At the spin-polarised G₀W₀@r2SCAN (with r2SCAN+U's spin-orbit coupling added) level, RbFeSiO4 (P31c) (start: r²SCAN) shows a fundamental gap from one-shot GW on top of r2SCAN with SOC included of 5.24 eV, an exchange splitting of the conduction band edge from G0W0 on top of r2SCAN including spin-orbit coupling of 0.00 eV and a position of the lowest empty d state relative to the CBM from r²SCAN-based G₀W₀ with spin-orbit coupling of 0.00 eV. At the spin-polarised G₀W₀@r2SCAN (with PBEsol+U's spin-orbit coupling added) level, titanium vanadium oxide (TiV2O4) (Fd-3m) (start: r²SCAN) shows a fundamental gap from one-shot GW on top of r2SCAN with SOC included of 1.22 eV, an exchange splitting of the conduction band edge from G0W0 on top of r2SCAN including spin-orbit coupling of 0.00 eV and a position of the lowest empty d state relative to the CBM from r²SCAN-based G₀W₀ with spin-orbit coupling of 0.00 eV.